formula, symmetry, system, method, result
tetragonal yttrium iron silver carbide (Y2FeAgC), P4/mmm, -, DFT-r2SCAN, plasma frequency 2.81 eV; root-mean-square Fermi velocity 3.87 ×10⁵ m/s; ρλ 25.7 ×10⁻¹⁶ Ω m²; minimum unscreened plasma frequency 2.76 eV; largest principal value of ωp 2.91 eV; product of bulk resistivity and mean free path (ρ0λ) along the optimal axis 25.5 ×10⁻¹⁶ Ω m²
orthorhombic chromium boride (Cr3B4), Immm, -, DFT-r2SCAN, elastic stiffness C11 552 GPa; elastic stiffness C12 126 GPa; elastic stiffness C13 88.0 GPa; elastic stiffness C22 275 GPa; elastic stiffness C23 96.8 GPa; elastic stiffness C33 584 GPa
tetragonal gallium vanadate (1 1 2) surface, I-4, "O termination above 2 O, from the bulk band edges", DFT-r2SCAN, surface EA 5.20 eV
zinc-blende aluminum arsenide, F-43m, Te on the As site complexed with Si on the Al site, DFT-r2SCAN, lowest energy found at a separation of 4.71 Å relative to the nearest-neighbor pair (charge state +2) -0.25 eV